Computed values

With GGA-PBEsol, we obtain for LiAgCl2 (P4/mmm) a cell volume V (4 atoms) of 76.22 Å³.
With vdW-DF3-opt2, we obtain for Sc2RuNi (P4/mmm) a conventional cell volume of 63.11 Å³, a number of atoms in the cell of 4 and a volume per atom of 15.78 Å³.
Calculations on Ti4MoWNi2Si8 (Cm) with PET-OMat-S (machine-learned potential) yield a volume of the unit cell (32 atoms) of 458.0 Å³ and a volume per atom of 14.31 Å³.
Calculations on RaSr2Se3 (P-3m1) with HSE yield a volume of the conventional unit cell of 201.9 Å³ and a number of atoms in the cell of 6.
Calculations on TaIr2NiSi4 (Pm) with PET-OMat-S (machine-learned potential) yield a conventional cell volume (8 atoms) of 113.8 Å³.
With GAM, we obtain for Li2TlBiO4 (I-42m) (remark: doubtful: it relaxed to a cell whose proportions differ from the given one's by over 8%) a unit cell volume (16 atoms) of 237.7 Å³.
Calculations on PbCaZrHfO6 (F-43m) with GGA-PBEsol yield a cell volume V of 553.0 Å³ and a number of formula units Z of 4.
With GGA-PBEsol, we obtain for SnSi2 (Cm) a unit-cell volume (24 atoms) of 583.8 Å³.